Computed values

Li2Al4Te7 in C2 by r²SCAN => mass per unit volume 4.16 g cm⁻³, atomisation energy per atom 3.31 eV/atom
Ba₂GaSnN in P2₁/m, No. 11 by HSE => calculated electronic band gap 0.11 eV
Ca2Zn3Al6 in P-62m by r²SCAN => elastic constant C11 138 GPa, elastic constant C12 34.6 GPa, elastic constant C13 30.7 GPa, elastic constant C33 127 GPa, elastic constant C44 36.9 GPa
ThPtAl in P-62m, No. 189 by r²SCAN => reflectance at 450 nm 51 %, reflectance at 550 nm 56 %, reflectance at 633 nm 56 %, reflectance at 650 nm 58 %
BaCu₃V₂O₈(OH)₂ in P-1, No. 2 by r2SCAN+U => principal EFG component Vzz at the Ba site -18.7 ×10²¹ V/m², (Vxx − Vyy)/Vzz at the Ba site 0.10, magnitude of the Ba quadrupole coupling constant 107 MHz, highest nuclear quadrupole resonance frequency of barium 53.6 MHz, principal EFG component Vzz at the V site -1.17 ×10²¹ V/m², (Vxx − Vyy)/Vzz at the V site 0.55
TeS in P1, holes by r2SCAN + SOC (remark: The undoped crystal's own electrons and holes change the coefficient by 10 μV/K or more up to 10¹⁸ per cm³ at 900 K, and the second set's often at heavier doping and lower temperature too. Those values hang on the gap, and on giving electrons and holes the same relaxation time. r2SCAN usually makes a gap too narrow. HSE06 gives these bands a gap of 1.33 eV) => S (600 K, doping 1e+18 cm⁻³) 638 uV/K, S (600 K, doping 1e+19 cm⁻³) 441 uV/K, S (600 K, doping 1e+20 cm⁻³) 254 uV/K, S (600 K, doping 1e+21 cm⁻³) 95 uV/K
NiB₁₂H₁₂ in C2/c, No. 15 by r2SCAN+rVV10 => calculated minimum direct band gap 1.89 eV
CaLa₂BiN in P4/mmm, No. 123 by r2SCAN+rVV10 => 6p-projected electron count per Bi site in the occupied bands 3.8, occupied Bi 6p band center relative to the Fermi level -3.12 eV, 2p-projected electron count per N site in the occupied bands 4.1, occupied N 2p band center relative to the Fermi level -3.41 eV
Ti₃TaIn₂ in P-3m1, No. 164 by r²SCAN => D(EF) 0.71 per eV per atom
zinc-blende ZnSe in F-43m, Hf on Zn's site, in the growth that favours it most by r2SCAN with HSE06 band edges (remark: further charges may be stable) => formation energy for EF in the middle of the band gap 1.32 eV
a-Ta₀.₆₃La₀.₃₇O₂.₁₃ by r2SCAN with HSE06's shift (remark: a learned potential made the glass) => calculated optical band gap (Tauc) 4.960 eV, refractive index at a wavelength of 633 nm 2.082
CaYAuS₃ in Cmcm, No. 63 by r2SCAN + SOC => spin splitting ΔEVB 0.00 meV, VB spin-splitting coefficient α 0.00 eV Å, spin splitting of the conduction band 0.00 meV, conduction-band spin-splitting coefficient α 0.00 eV Å